First-principles data

NaO2Y (#166) was studied in MACE-MPA-0 (machine-learned potential), where its unit cell volume (hexagonal axes, 12 atoms) equals 171.3 Å³.
Within HSE, BaSrCu2Cr2As4 (C222) is found to have a unit cell volume of 432.2 Å³, a number of formula units Z of 2 and a volume per atom of 21.61 Å³.
Within HSE, In7Pb2 (#162) is found to have a unit cell volume (Z = 1) of 250.2 Å³ and a volume per atom of 27.79 Å³.
BeCuLiSi (#216) was studied in r²SCAN, where its unit cell volume equals 177.6 Å³ and its number of formula units Z equals 4.
Within SevenNet-0 (machine-learned potential), ilmenite-type BiNaO3 is found to have a unit cell volume (hexagonal axes) of 453.9 Å³, a number of formula units Z of 6 and a volume per atom of 15.13 Å³.
Within GGA-PBE, ReO3-type O3W is found to have a unit cell volume (Z = 1) of 56.38 Å³.
Within r2SCAN+rVV10, FGe2NSr6 (#225) is found to have a unit cell volume (Z = 4) of 1054 Å³.
Within SevenNet-0 (machine-learned potential), CoIn (Pm-3m) is found to have a unit cell volume (2 atoms) of 30.62 Å³ and a volume per atom of 15.31 Å³.